First-principles data

- Ca6Co3RhO12 [P-1]: r2SCAN+U calculated Eg (direct) 0.24 eV
- Li2MnBr4 [Cmmm]: GW (G0W0@r2SCAN) calculated Eg (direct) 5.66 eV, bandgap calculated with spin–orbit coupling (SOC) 5.63 eV, quasiparticle renormalization factor Z at the VBM 0.79, Z(CBM) 0.74
- CaV2O6 [C2/m]: r2SCANh calculated Eg (direct) 4.22 eV, density ρ 3.11 g/cm^3, signed distance to the hull of all other phases (positive above) -15 meV/atom
- RaCa2In6O12 [P-6]: r²SCAN calculated Eg (direct) 2.69 eV, bandgap calculated with spin–orbit coupling (SOC) 2.67 eV
- ordered Rb0.5Li1.5Se [C2/m]: HSE calculated Eg (direct) 3.52 eV, bandgap calculated with spin–orbit coupling (SOC) 3.46 eV
- Li2MnSiO4 [Pc]: HSE calculated Eg (direct) 4.85 eV, density ρ 3.13 g/cm^3, signed distance to the hull of all other phases (positive above) 6 meV/atom
- C4H14Br2N2NiO6 [P21/c]: r2SCAN+U+rVV10 calculated Eg (direct) 4.90 eV
- LaTiVO6 [P-1], no spin: r²SCAN calculated Eg (direct) 3.05 eV